Calculated properties

1. Mn4Fe2Zn [I4/mmm]: r²SCAN maximum on-site magnetic moment 3.62 μ_B, magnetisation μ0M 0.74 T, magnitude of the spin polarization at the Fermi level 12 %
2. LaScGe [I4/mmm]: r²SCAN maximum on-site magnetic moment 0.26 μ_B, magnitude of the spin polarization at the Fermi level 61 %